DFT results

Q: What does PET-OMat-S (machine-learned potential) give for cubic In<sub>2</sub>Pd in No. 225?
A: The speed of sound (longitudinal, polycrystalline) is 3.439 km/s, the aggregate shear-wave velocity V<sub>S</sub> is 1.549 km/s and the θ<sub>D</sub> from elastic constants is 184.0 K.

Task: estimate the PET-MAD-S 1.6 (machine-learned potential) result for cubic CaRaBaSO<sub>6</sub> in No. 216.
Answer: speed of sound (longitudinal, polycrystalline) 5.965 km/s, aggregate shear-wave velocity V<sub>S</sub> 3.533 km/s and θ<sub>D</sub> from elastic constants 494.8 K

Task: estimate the DFT-PBEsol result for tetragonal Al<sub>5</sub>Cu<sub>3</sub>NiIr in No. 99 (remark: doubtful).
Answer: speed of sound (longitudinal, polycrystalline) 5.524 km/s, aggregate shear-wave velocity V<sub>S</sub> 2.654 km/s and θ<sub>D</sub> from elastic constants 380.4 K

Task: estimate the DFT-PBEsol result for B20 CoSi in No. 198.
Answer: speed of sound (longitudinal, polycrystalline) 7.765 km/s, aggregate shear-wave velocity V<sub>S</sub> 4.327 km/s and θ<sub>D</sub> from elastic constants 654.1 K
Experiment gives it a Debye temperature of 625 K (B20, from elastic constants).

Task: estimate the PET-OMAD-S (machine-learned potential) result for monoclinic Ga<sub>4</sub>InAs<sub>3</sub>NSb in No. 8.
Answer: speed of sound (longitudinal, polycrystalline) 4.510 km/s, aggregate shear-wave velocity V<sub>S</sub> 2.501 km/s and θ<sub>D</sub> from elastic constants 296.1 K

Q: What does SevenNet-0 (machine-learned potential) give for cubic AgCo<sub>2</sub>S<sub>4</sub> in No. 227?
A: The speed of sound (longitudinal, polycrystalline) is 5.045 km/s, the aggregate shear-wave velocity V<sub>S</sub> is 2.149 km/s and the θ<sub>D</sub> from elastic constants is 282.8 K.

Q: What does DFT-PBEsol give for MnSnNi10 in C2/m?
A: The speed of sound (longitudinal, polycrystalline) is 5.856 km/s, the aggregate shear-wave velocity V<sub>S</sub> is 3.072 km/s and the θ<sub>D</sub> from elastic constants is 457.1 K.

Task: estimate the DFT-PBEsol result for hexagonal WMo<sub>5</sub>H<sub>6</sub> in No. 189.
Answer: speed of sound (longitudinal, polycrystalline) 6.809 km/s, aggregate shear-wave velocity V<sub>S</sub> 3.865 km/s and θ<sub>D</sub> from elastic constants 624.5 K